r²SCAN predicts that rhombohedral V-Au compound V6Au (space group R-3, No. 148) has a cell volume (hexagonal axes) of 289.8 Å³ and a number of atoms in the cell of 21.
r²SCAN gives zinc-blende CdSe (space group F-43m) a cell volume (8 atoms) of 231.3 Å³.
SevenNet-0 (machine-learned potential) gives Na2TlInF6 (space group R3) a cell volume (hexagonal axes, Z = 3) of 509.1 Å³.
r2SCAN+rVV10 predicts that rhombohedral GeSb2Se4 (space group R3m, No. 160) has a cell volume (hexagonal axes, Z = 3) of 545.5 Å³.
LDA predicts that rhombohedral gallium telluride GaTe (space group R3m, No. 160) has a cell volume (hexagonal axes, Z = 6) of 350.9 Å³.
HISS predicts that tetragonal Mg3BeN2O (space group P4/mmm, No. 123) has a cell volume (Z = 1) of 70.65 Å³.
LDA predicts that cubic Ca3NP (space group Pm-3m, No. 221) has a cell volume (Z = 1) of 98.53 Å³ and a volume per atom of 19.71 Å³.
r²SCAN predicts that orthorhombic vanadium germanide V6Ge5 (space group Ibam, No. 72) has a cell volume (Z = 4) of 629.6 Å³ and a volume per atom of 14.31 Å³.
GGA-PBEsol predicts that tetragonal Ag2CoSiTe4 (space group I-42m, No. 121) has a cell volume of 439.2 Å³, a number of formula units Z of 2 and a volume per atom of 27.45 Å³.
r²SCAN predicts that calcite-type MnCO3 (remark: not the ground state) has a cell volume (hexagonal axes, Z = 6) of 307.6 Å³ and a volume per atom of 10.25 Å³.
r²SCAN gives cubic CsBrCl2 (space group Pa-3, No. 205) a cell volume (16 atoms) of 623.8 Å³.
GGA-PBEsol gives orthorhombic zirconium titanium nitride Zr2TiN3 (space group Immm, No. 71) a cell volume of 132.4 Å³ and a number of atoms in the cell of 12.
r²SCAN predicts that tetragonal lanthanum nickel iridium phosphide La2NiIr3P4 (space group P-4m2, No. 115) has a cell volume of 168.9 Å³, a number of formula units Z of 1 and a volume per atom of 16.89 Å³.
r2SCAN+rVV10 gives hexagonal zinc sulfide Zn2S3 (space group P-6m2, No. 187) a cell volume of 88.10 Å³, a number of formula units Z of 1 and a volume per atom of 17.62 Å³.
r²SCAN predicts that orthorhombic Ca-Fe-Al compound CaFeAl4 (space group Pmma, No. 51) has a cell volume (Z = 2) of 213.4 Å³.
r²SCAN gives MoB2O6 (space group P2/m) a cell volume of 515.9 Å³, a number of atoms in the cell of 36 and a volume per atom of 14.33 Å³.
r²SCAN predicts that orthorhombic hafnium iron hydride HfFeH3 (space group Cmcm, No. 63) has a cell volume (20 atoms) of 155.2 Å³.
r²SCAN predicts that orthorhombic Sc-Co-Sn compound ScCoSn3 (space group Cmmm, No. 65) has a cell volume (20 atoms) of 442.6 Å³.
PET-OMat-S (machine-learned potential) predicts that orthorhombic cobalt germanide CoGe (space group Pnma, No. 62) has a cell volume (8 atoms) of 106.5 Å³ and a volume per atom of 13.31 Å³.
MS1 gives tetragonal CSi9 (space group I-4, No. 82) a cell volume of 354.4 Å³ and a number of atoms in the cell of 20.
GGA-PBE predicts that monoclinic In2Ga2N3As (space group Cm, No. 8) has a cell volume of 265.7 Å³ and a number of atoms in the cell of 16.
r2SCAN+rVV10 gives monoclinic C10H10Cd2N4O10 (space group P21/c, No. 14) a cell volume of 701.3 Å³ and a number of formula units Z of 2.
EAM (force field) predicts that FeCo3Pd2 (space group P-3m1) has a cell volume of 75.93 Å³, a number of formula units Z of 1 and a volume per atom of 12.65 Å³.
r²SCAN predicts that tetragonal La-Ir-Zn compound LaIr2Zn2 (space group I4/mmm, No. 139) has a cell volume of 185.2 Å³ and a number of atoms in the cell of 10.
r²SCAN gives triclinic Pt8SeS7 (space group P1, No. 1) a cell volume (16 atoms) of 280.5 Å³.
r²SCAN gives tetragonal Sc-Ru-Ga compound ScRuGa5 (space group P4/mmm, No. 123) a cell volume of 118.0 Å³, a number of formula units Z of 1 and a volume per atom of 16.85 Å³.
r²SCAN gives tetragonal Pt-Ni compound Pt2Ni (space group I41/amd, No. 141) a cell volume (24 atoms) of 334.8 Å³.
MACE-MPA-0+D3(BJ) (machine-learned potential) gives tetragonal barium calcium tin oxide BaCaSn2O6 (space group P4/mmm, No. 123) a cell volume of 137.8 Å³, a number of atoms in the cell of 10 and a volume per atom of 13.78 Å³.
HSE predicts that tetragonal Hf-Sc-Au compound HfSc2Au (space group P4/mmm, No. 123) has a cell volume (Z = 1) of 86.62 Å³ and a volume per atom of 21.65 Å³.
MACE-MPA-0 (machine-learned potential) predicts that TiNb2V (space group F-43m) has a cell volume of 267.9 Å³ and a number of formula units Z of 4.
GGA-PBE gives MgHgBi (space group F-43m) a cell volume of 356.6 Å³ and a number of atoms in the cell of 12.
r2SCAN+rVV10 predicts that Sb3AsSe6 (space group P21/m) has a cell volume (20 atoms) of 558.4 Å³ and a volume per atom of 27.92 Å³.